Simulation summary

PdTeS (space group P21); r2SCAN+rVV10; magnetic moment 0.00 μB per formula unit
C<sub>2</sub>WZr (space group P6<sub>3</sub>/mmc); DFT-r2SCAN; net moment 0.00 μB per formula unit
Li2MnMo3O8 (space group P63mc); DFT-PBE (remark: another spin order may be lower); net moment 5.00 μB/formula unit
rhombohedral Mn₄SSeTe₂ (space group R3m); DFT-HSE06 (remark: another spin order may be lower); total magnetic moment 20.0 μB/formula unit
NiRhSb<sub>2</sub>Sr (space group P4/nmm); DFT-r2SCAN; total spin moment 0.36 μB/formula unit
Cs<sub>2</sub>Te<sub>6</sub>Ti<sub>3</sub> (space group P-31m); DFT-r2SCAN (remark: the magnetic order is undecided); magnetic moment 2.00 μB/formula unit
FeGa2Te4 (space group P-42m); DFT-PBE; magnetic moment 0.00 μB/formula unit
CoNbS<sub>6</sub>Ti<sub>2</sub> (space group R-3); DFT-r2SCAN; total magnetic moment 0.70 μB/formula unit
Cs<sub>2</sub>F<sub>6</sub>InLi (space group Fm-3m); DFT-HSE06; magnetic moment 0.00 μB per formula unit
S<sub>2</sub>Ta<sub>3</sub>Te<sub>4</sub> (space group C2/m); r2SCAN+rVV10; net magnetic moment 0.00 μB per formula unit
low-temperature lithium arsenate; r2SCANh; total spin moment 0.00 μB per formula unit
CsSb<sub>2</sub>SnTa<sub>5</sub>W<sub>10</sub> (space group C2/m); r2SCAN+rVV10; total magnetic moment 0.00 μB/formula unit